DFT results

Q: What does r²SCAN give for Li3YSb2 (P-3m1, no. 164)?
A: The enthalpy of formation is -0.98 eV atom⁻¹.

Q: What does r²SCAN give for BaLuP2O8 (P-3m1, no. 164) (at 8 GPa)?
A: The D(E) averaged from about 0.4 eV below to about 0.4 eV above E_F is 0.732 states/eV per atom.